## InAlN2 (R3m), (11-20) surface plane, 8.3 Å film
GGA-PBEsol results
average nearest-neighbor distance: 1.914 Å
distance between the top and bottom atomic planes of the slab: 7.014 Å
shortest interatomic contact: 1.809 Å

## Pt (Fm-3m), +2.4% biaxial strain in the (001) plane, other dimensions held
GGA-PBEsol results
average nearest-neighbor distance: 2.804 Å
d_min(Pt–first shell): 2.804 Å
distance from platinum to the furthest atom in its first coordination sphere: 2.837 Å

## Ge2SiC (P-4m2), -3% uniaxial strain along [001], other dimensions held
r²SCAN results
average nearest-neighbor distance: 2.128 Å
d_min(Si–first shell): 2.295 Å
distance from silicon to the furthest atom in its first coordination sphere: 2.295 Å

## Pt6STe5 (Cm), (010) surface plane, 5.8 Å film
GGA-PBEsol results
average nearest-neighbor distance: 2.512 Å
distance between the top and bottom atomic planes of the slab: 5.060 Å
shortest interatomic contact: 2.336 Å

## MgZnO2 (P-6m2), (11-20) surface plane, 7.0 Å film
r²SCAN results
average nearest-neighbor distance: 1.961 Å
distance between the top and bottom atomic planes of the slab: 5.437 Å
shortest interatomic contact: 1.942 Å

## YAu (Pm-3m), on the lattice of ScAu
GGA-PBEsol results
average nearest-neighbor distance: 2.907 Å
average distance from the Y site to its 8 nearest neighbors: 2.907 Å

## SrSi2 (P6/mmm), on the lattice of SrGa2
r²SCAN results
average nearest-neighbor distance: 2.812 Å
average distance from the Si site to its 3 nearest neighbors: 2.492 Å

## BaSn5 (P6/mmm), on the lattice of BaAu5
GGA-PBEsol results
average nearest-neighbor distance: 2.887 Å
average Sn-site bond length (first coordination sphere): 2.822 Å

## Ti2Ga2SnGe (P4mm), +1% uniaxial strain along [110], other dimensions held
GGA-PBEsol results
average nearest-neighbor distance: 2.654 Å
d_min(Ti–first shell): 2.735 Å
distance from titanium to the furthest atom in its first coordination sphere: 2.882 Å

## CuAl2SiN4 (P-6m2), (11-20) surface plane, 6.3 Å film
GGA-PBEsol results
average nearest-neighbor distance: 1.816 Å
distance between the top and bottom atomic planes of the slab: 5.957 Å
shortest interatomic contact: 1.639 Å

## zinc-blende AlP (F-43m), +2% biaxial strain in the (001) plane, other dimensions held
GGA-PBEsol results
average nearest-neighbor distance: 2.401 Å
d_min(P–first shell): 2.401 Å
distance from phosphorus to the furthest atom in its first coordination sphere: 2.401 Å

## HfSiC2 (P3m1), on the lattice of TiSiC2
GGA-PBEsol results
average nearest-neighbor distance: 1.876 Å
average distance from the Hf site to its 4 nearest neighbors: 2.036 Å